We ran DFT-PBEsol on Nb4MoGa [P4/mcc] and found that its heat of formation is 0.09 eV atom⁻¹.

When a v_{F} center in SnNbF7 [P21/m, monoclinic] (Wyckoff 2e, fractional coordinates (0.38, 0.25, 0.42), defect formation energy minimized over allowed chemical potentials) is calculated with r²SCAN+rVV10 with HSE06 band edges (remark: By its imaginary polar vibration the perfect crystal would distort at 0 K, and these numbers are for the undistorted form), the energy of formation for net charge +1 with the electron chemical potential at the VBM is -2.67 eV, the energy of formation for net charge 0 with the electron chemical potential at the VBM is 0.67 eV and the energy of formation for net charge -1 with the electron chemical potential at the VBM is 4.79 eV.

We ran DFT-r2SCAN on La2HfO4 [Fd-3m] and found that its net spin moment is 0.00 Bohr magnetons per atom.

When conduction electrons in monoclinic germanium phosphide is calculated with r²SCAN + SOC (remark: The undoped crystal's own electrons and holes change the coefficient by 10 μV/K or more up to 10¹⁹ per cm³ at 900 K, and the second set's often at heavier doping and lower temperature too. Those values hang on the gap, and on giving electrons and holes the same relaxation time. r2SCAN usually makes a gap too narrow. HSE06 gives these bands a gap of 1.10 eV), the highest power factor normalised by the relaxation time at 300 K is 17 ×10¹⁰ W/(m K² s), the highest power factor normalised by the relaxation time at 600 K is 56 ×10¹⁰ W/(m K² s) and the highest power factor normalised by the relaxation time at 900 K is 100 ×10¹⁰ W/(m K² s).

When Rb2VI2Cl4 [I4/mmm, tetragonal] is calculated with DFT-HSE06, the maximum absolute site-projected moment within V spheres is 0.98 μ_B.

We ran r²SCAN+rVV10 on Na2TbYSe4 [P2/m] and found that its occupation n_5d per Tb atom is 1.8, its occupation n_4d per Y atom is 1.8, its occupation n_4p per Se atom is 4.9 and its occupied Se 4p band centre relative to the VBM is -1.67 eV.

We ran DFT-r2SCAN on Zr2Pd2Zn3 [C2/m, monoclinic] and found that its compression modulus is 135 GPa.

When La2Pt6SnSi [Pmmn, orthorhombic] is calculated with DFT-r2SCAN, the occupation n_5d per La atom is 1.9, the lanthanum 5d band centre (filled states only, Fermi level at zero) is -3.19 eV, the occupation n_4f per La atom is 0.2, the lanthanum 4f band centre (filled states only, Fermi level at zero) is -2.51 eV, the occupation n_5d per Pt atom is 9.0 and the platinum 5d band centre (filled states only, Fermi level at zero) is -3.53 eV.

We ran DFT-r2SCAN on Ta5Ru4Rh [P4/mmm, tetragonal] and found that its orbital-resolved DOS at EF for Ta 5d (eV⁻¹ per Ta atom) is 0.79, its orbital-resolved DOS at EF for Ru 4d (eV⁻¹ per Ru atom) is 0.61 and its orbital-resolved DOS at EF for Rh 4d (eV⁻¹ per Rh atom) is 0.43.

We ran DFT-PBEsol on keatite (silica) [P43212, tetragonal] (-3% uniaxial strain parallel to [110]) and found that its energy difference ΔE with respect to the unstrained lattice is 2.676 meV atom⁻¹ and its uniaxial stress (tension positive) is -1.884 GPa.

We ran DFT-r2SCAN on a (210) slab of half-Heusler NbRuSb [F-43m, cubic] and found that its specific surface energy is 2.16 J m-2.

When La2InGe2 [P4/mbm, tetragonal] is calculated with DFT-r2SCAN, the rms atomic displacement of lanthanum per Cartesian direction at 298 K is 0.092 Å, the rms atomic displacement of indium per Cartesian direction at 298 K is 0.119 Å and the rms atomic displacement of germanium per Cartesian direction at 298 K is 0.101 Å.

We ran r²SCAN+DMFT at 600 K on NiPtO3 [R3c, rhombohedral] (double counting: following, kelvin: 600) and found that its smaller of the magnetic-ion shares of the valence and conduction band edge states in DMFT, taken as 0 when no gap exists or a wide band sets it is 0.00 %.

When BaNbO3(110)/Ga2AsP(100) [zincblende (110)] is calculated with r²SCAN+rVV10 with HSE06 band edges (remark: this method failed a lab check: a barrier's change between two metals on one substrate), the Ec − EF at the interface is 0.78 eV and the EF − Ev at the interface is 0.98 eV.

When Al–Si–O glass (21.4 at.% Al, 15.5 at.% Si and 63.1 at.% O) is calculated with r²SCAN+rVV10 (remark: a learned potential made the glass), the dielectric constant (electronic part) is 2.53 and the static dielectric constant κ is 6.30.

We ran r²SCAN+rVV10 on WMo3S8 [P-6m2, hexagonal] and found that its W-projected mean phonon frequency is 177 cm-1, its Mo-projected mean phonon frequency is 247 cm-1 and its S-projected mean phonon frequency is 326 cm-1.

We ran r²SCAN+U on LiTlNpF6 [P-31c, trigonal] and found that its occupation n_5f per Np atom is 3.6, its occupied Np 5f band centre relative to the VBM is -0.80 eV, its occupation n_2p per F atom is 5.5 and its occupied F 2p band centre relative to the VBM is -3.68 eV.

When a P_{i} center in hexagonal boron nitride is calculated with DFT-HSE06, the (-/2-) thermodynamic transition level above the valence band edge is 4.94 eV and the (-/2-) thermodynamic transition level below the conduction band edge is 0.58 eV.

We ran DFT-r2SCAN on Fr2AgGaF6 [Fm-3m, cubic] and found that its E_hull is 0.0 meV atom⁻¹, its density ρ is 6.94 g/cm3 and its formation enthalpy with spin-orbit coupling is -2.650 eV atom⁻¹.

We ran DFT-r2SCAN on Ba2NbO4 [I4/mmm, tetragonal] and found that its net spin moment is 0.00 Bohr magnetons per atom.

We ran HSE06 + SOC on holes in OsGe2 [C2/m] and found that its max. power factor/τ (Seebeck magnitude ≥ 100 μV/K, T = 300 K) is 13 ×10¹⁰ W/(m K² s).

When Gd2C2BrCl [Cm, monoclinic] is calculated with r²SCAN+rVV10, the net spin moment is 0.00 Bohr magnetons per atom.

We ran r²SCAN + SOC on Sr2GaGeN [P21/m, monoclinic] (remark: The undoped crystal's own electrons and holes change the coefficient by 10 μV/K or more up to 10¹⁸ per cm³ at 300 K, up to 10¹⁹ at 600 K and up to 10²⁰ at 900 K, and the second set's often at heavier doping and lower temperature too. Those values hang on the gap, and on giving electrons and holes the same relaxation time. r2SCAN usually makes a gap too narrow. HSE06 gives these bands a gap of 0.50 eV) and found that its thermoelectric power of the undoped crystal along its least conducting principal axis at 600 K is -112 uV/K and its thermoelectric power of the undoped crystal along its least conducting principal axis at 900 K is -145 uV/K.

We ran r²SCAN+DMFT at 600 K with a fixed double counting, paramagnetic, with an assumed rate for phonons on Mn3CoSi [P213, cubic] and found that its DMFT resistivity at 600 K is 154 uOhm cm and its paramagnetic DMFT Seebeck coefficient at 600 K is -2 uV/K.